Computed values

Sc₈CoPd₂ [C2/m, No. 12]
functional: r²SCAN
average partial charge on scandium by Bader partitioning: 1.24 e
average partial charge on cobalt by Bader partitioning: -3.52 e
average partial charge on palladium by Bader partitioning: -3.21 e

Y3RuAg [C2/m]
functional: r²SCAN
average partial charge on yttrium by Bader partitioning: 1.36 e
average partial charge on ruthenium by Bader partitioning: -2.46 e
average partial charge on silver by Bader partitioning: -1.62 e

Rb₂KTlCl₆ [P2₁/c, No. 14]
functional: r²SCAN+rVV10
average partial charge on rubidium by Bader partitioning: 0.88 e
average partial charge on potassium by Bader partitioning: 0.85 e
average partial charge on thallium by Bader partitioning: 1.42 e
average partial charge on chlorine by Bader partitioning: -0.67 e

Ba₂NiPaO₆ [Fm3̄m, No. 225]
functional: r²SCAN+U
average partial charge on barium by Bader partitioning: 1.59 e
average partial charge on nickel by Bader partitioning: 1.42 e
average partial charge on protactinium by Bader partitioning: 2.82 e
average partial charge on oxygen by Bader partitioning: -1.24 e

PbMn₂Br₆ [C2/m, No. 12]
functional: r²SCAN+U+rVV10
average partial charge on lead by Bader partitioning: 1.17 e
average partial charge on manganese by Bader partitioning: 1.36 e
average partial charge on bromine by Bader partitioning: -0.65 e

Si [P222₁, No. 17]
functional: r²SCAN
average partial charge on silicon by Bader partitioning: 0.00 e

RhIr₃ZnB₃ [Pmmm, No. 47]
functional: r²SCAN
average partial charge on rhodium by Bader partitioning: -0.32 e
average partial charge on iridium by Bader partitioning: -0.33 e
average partial charge on zinc by Bader partitioning: 0.54 e
average partial charge on boron by Bader partitioning: 0.26 e

Na2Pb3HfSe6 [C2/m]
functional: r²SCAN+rVV10
average partial charge on sodium by Bader partitioning: 0.85 e
average partial charge on lead by Bader partitioning: 0.96 e
average partial charge on hafnium by Bader partitioning: 2.10 e
average partial charge on selenium by Bader partitioning: -1.12 e

ScNb₃In₂C₂ [P3m1, No. 156]
functional: r²SCAN
average partial charge on scandium by Bader partitioning: 1.55 e
average partial charge on niobium by Bader partitioning: 1.23 e
average partial charge on indium by Bader partitioning: -0.66 e
average partial charge on carbon by Bader partitioning: -1.96 e

Ba₆Au₃Zn [P2₁/m, No. 11]
functional: r²SCAN
average partial charge on barium by Bader partitioning: 0.96 e
average partial charge on gold by Bader partitioning: -1.50 e
average partial charge on zinc by Bader partitioning: -1.29 e

La2ScIr4Sb3 [P-4m2]
functional: r²SCAN
average partial charge on lanthanum by Bader partitioning: 1.59 e
average partial charge on scandium by Bader partitioning: 1.52 e
average partial charge on iridium by Bader partitioning: -1.28 e
average partial charge on antimony by Bader partitioning: 0.14 e

CaCo₃Ga₂ [P6/mmm, No. 191]
functional: r²SCAN
average partial charge on calcium by Bader partitioning: 1.35 e
average partial charge on cobalt by Bader partitioning: -0.30 e
average partial charge on gallium by Bader partitioning: -0.23 e

Pd₂AuZn₄ [I4/mmm, No. 139]
functional: r²SCAN
average partial charge on palladium by Bader partitioning: -0.56 e
average partial charge on gold by Bader partitioning: -0.73 e
average partial charge on zinc by Bader partitioning: 0.46 e

NaMgIrH₄ [P2₁/m, No. 11]
functional: r²SCAN
average partial charge on sodium by Bader partitioning: 0.85 e
average partial charge on magnesium by Bader partitioning: 1.65 e
average partial charge on iridium by Bader partitioning: -0.82 e
average partial charge on hydrogen by Bader partitioning: -0.42 e

NbCrFe [Imma, No. 74]
functional: r²SCAN
average partial charge on niobium by Bader partitioning: 0.78 e
average partial charge on chromium by Bader partitioning: -0.15 e
average partial charge on iron by Bader partitioning: -0.63 e

ScZrFe₄ [F4̄3m, No. 216]
functional: r²SCAN
average partial charge on scandium by Bader partitioning: 1.43 e
average partial charge on zirconium by Bader partitioning: 1.28 e
average partial charge on iron by Bader partitioning: -0.68 e

NiAuSn [Pnma]
functional: r²SCAN
average partial charge on nickel by Bader partitioning: -0.08 e
average partial charge on gold by Bader partitioning: -0.61 e
average partial charge on tin by Bader partitioning: 0.69 e

CrOF3 [P41]
functional: r²SCAN+U
average partial charge on chromium by Bader partitioning: 2.29 e
average partial charge on oxygen by Bader partitioning: -0.43 e
average partial charge on fluorine by Bader partitioning: -0.62 e

PrCdAsO [P4/nmm, No. 129]
functional: r²SCAN
average partial charge on praseodymium by Bader partitioning: 2.10 e
average partial charge on cadmium by Bader partitioning: 0.42 e
average partial charge on arsenic by Bader partitioning: -1.12 e
average partial charge on oxygen by Bader partitioning: -1.40 e

CuAu₂GeTe₄ [I4̄, No. 82]
functional: r²SCAN+rVV10
average partial charge on copper by Bader partitioning: 0.19 e
average partial charge on gold by Bader partitioning: -0.27 e
average partial charge on germanium by Bader partitioning: 0.39 e
average partial charge on tellurium by Bader partitioning: -0.01 e

C₁₀H₂F₄ [P2₁/c, No. 14]
functional: r²SCAN+rVV10
average partial charge on carbon by Bader partitioning: 0.22 e
average partial charge on fluorine by Bader partitioning: -0.68 e

Na₃Sc₂USe₆ [C2/m, No. 12]
functional: r²SCAN
average partial charge on sodium by Bader partitioning: 0.86 e
average partial charge on scandium by Bader partitioning: 1.81 e
average partial charge on uranium by Bader partitioning: 1.85 e
average partial charge on selenium by Bader partitioning: -1.34 e

Zr₂CoSn₂ [C2/m, No. 12]
functional: r²SCAN
average partial charge on zirconium by Bader partitioning: 1.36 e
average partial charge on cobalt by Bader partitioning: -0.96 e
average partial charge on tin by Bader partitioning: -0.88 e

Ni3RhB2 [C2/m]
functional: r²SCAN
average partial charge on nickel by Bader partitioning: 0.12 e
average partial charge on rhodium by Bader partitioning: -0.20 e
average partial charge on boron by Bader partitioning: -0.07 e

Ca₂CuAl₄Ge₂ [I4/mmm, No. 139]
functional: r²SCAN
average partial charge on calcium by Bader partitioning: 1.31 e
average partial charge on copper by Bader partitioning: -3.15 e
average partial charge on aluminum by Bader partitioning: 1.31 e
average partial charge on germanium by Bader partitioning: -2.37 e

CsS₃ [P1̄, No. 2]
functional: r²SCAN+rVV10
average partial charge on cesium by Bader partitioning: 0.83 e
average partial charge on sulfur by Bader partitioning: -0.28 e

W₂Ga₂Al₇ [C2/m, No. 12]
functional: r²SCAN
average partial charge on tungsten by Bader partitioning: -3.07 e
average partial charge on gallium by Bader partitioning: -1.30 e
average partial charge on aluminum by Bader partitioning: 1.25 e

HgFeCl₁₄ [C2, No. 5]
functional: r²SCAN+rVV10
average partial charge on mercury by Bader partitioning: 0.92 e
average partial charge on iron by Bader partitioning: 1.50 e
average partial charge on chlorine by Bader partitioning: -0.17 e

Ti₄Co₂Ga₅ [P2/m, No. 10]
functional: r²SCAN
average partial charge on titanium by Bader partitioning: 1.28 e
average partial charge on cobalt by Bader partitioning: -1.18 e
average partial charge on gallium by Bader partitioning: -0.55 e

MgTi₂Co₂Ir₂Al [P4̄m2, No. 115]
functional: r²SCAN
average partial charge on magnesium by Bader partitioning: 1.59 e
average partial charge on titanium by Bader partitioning: 1.49 e
average partial charge on cobalt by Bader partitioning: -0.67 e
average partial charge on iridium by Bader partitioning: -2.62 e
average partial charge on aluminum by Bader partitioning: 1.99 e

LaAu₃Zn₂ [Cmcm, No. 63]
functional: r²SCAN
average partial charge on lanthanum by Bader partitioning: 1.70 e
average partial charge on gold by Bader partitioning: -0.83 e
average partial charge on zinc by Bader partitioning: 0.39 e

Fe₆Al₅ [C2/m, No. 12]
functional: r²SCAN
average partial charge on iron by Bader partitioning: -1.00 e
average partial charge on aluminum by Bader partitioning: 1.20 e